Simulation summary

1. Hf3Ti2C5 (Immm), neutral C vacancy (site 3 of 3), 30-atom cell: r²SCAN average outward relaxation of the first-neighbor shell around the defect 0.124 Å, maximum change in position of a host atom 0.152 Å
2. NbWMo₂Se₈ (niobium tungsten molybdenum selenide) (No. 8), point defect V_Se⁰ (site 4 of 8), 24-atom simulation cell: r2SCAN+rVV10 average outward relaxation of the first-neighbor shell around the defect -0.036 Å, maximum change in position of a host atom 0.049 Å
3. Zr₂Ge₃SiN₈ (No. 44), point defect V_N⁰ (next to 3 Ge), 28-atom simulation cell: r²SCAN average outward relaxation of the first-neighbor shell around the defect 0.083 Å, maximum change in position of a host atom 0.282 Å
4. ZrNbCAs (P-3m1), neutral As-on-C antisite (next to 6 Nb), 32-atom cell: r²SCAN average outward relaxation of the first-neighbor shell around the defect 0.216 Å, maximum change in position of a host atom 0.221 Å
5. CaH₄SeO₆ (No. 15), point defect V_O⁰ (next to 2 H), 24-atom simulation cell: HSE average outward relaxation of the first-neighbor shell around the defect -0.563 Å, maximum change in position of a host atom 0.615 Å
6. CdZn₇S₇Se (No. 156), point defect V_S⁰ (site 4 of 7), 48-atom simulation cell: HSE average outward relaxation of the first-neighbor shell around the defect -0.257 Å, maximum change in position of a host atom 0.524 Å
7. In₄N₃P (No. 156), point defect V_P⁰, 32-atom simulation cell: r²SCAN average outward relaxation of the first-neighbor shell around the defect -0.114 Å, maximum change in position of a host atom 0.338 Å
8. Hf₂Zr₂N₃ (hafnium zirconium nitride) (No. 2), point defect V_N⁰ (next to 3 Hf and 3 Zr), 28-atom simulation cell: r²SCAN average outward relaxation of the first-neighbor shell around the defect 0.031 Å, maximum change in position of a host atom 0.061 Å
9. Zr₂WSi₂ (zirconium tungsten silicide) (No. 127), point defect V_W⁰, 30-atom simulation cell: r²SCAN average outward relaxation of the first-neighbor shell around the defect 0.049 Å, maximum change in position of a host atom 0.084 Å
10. ZrTiGe₂O₈ (No. 8), point defect V_O⁰ (site 2 of 8), 36-atom simulation cell: HSE average outward relaxation of the first-neighbor shell around the defect 0.235 Å, maximum change in position of a host atom 1.139 Å
11. Ta2Mo2S5Se3 (P3m1), neutral S-on-Se antisite (site 2 of 3), 48-atom cell: r2SCAN+D3(BJ) average outward relaxation of the first-neighbor shell around the defect -0.030 Å
12. In8P3Sb5 (R3m), neutral P vacancy (site 3 of 3), 48-atom cell: r²SCAN average outward relaxation of the first-neighbor shell around the defect -0.173 Å, maximum change in position of a host atom 0.590 Å